the study of a defect (r2SCAN, against HSE06's band edges) run on ZnMg2O3 (space group P-3m1, No. 164), O-site vacancy finished: defect formation enthalpy at mid-gap EF under the growth conditions most favourable to the defect = 1.71 eV
the study of a defect (r2SCAN+rVV10, against HSE06's band edges) run on BeHg3S4 (space group I-42m, No. 121), Na on the Hg site finished: defect formation enthalpy at mid-gap EF under the growth conditions most favourable to the defect = 0.38 eV